Computed values

Ra3IrO6 (C2/m, monoclinic)
functional: r2SCAN meta-GGA
average spin moment per Ir atom including induced moments: 2.88 Bohr magnetons

1T-HfSe2 (P-3m1), -1.6% uniaxial strain along [1-100]
functional: HSE06+D3
lowest q = 0 optical phonon frequency ν_opt (minus sign if imaginary): 104.5 cm-1

SrCu2Se2 (Fddd)
functional: HSE06 hybrid DFT
calculated E_g^dir: 1.48 eV
calculated E_gap with SO coupling: 1.47 eV

BaMnSe2 (P21/c, monoclinic)
functional: r2SCAN+rVV10
G-modulus: 19.5 GPa
E: 50.6 GPa
Poisson's ratio σ: 0.30
density: 5.03 g/cm^3
bulk modulus under hydrostatic loading: 39.5 GPa
Ranganathan–Ostoja-Starzewski anisotropy index: 0.35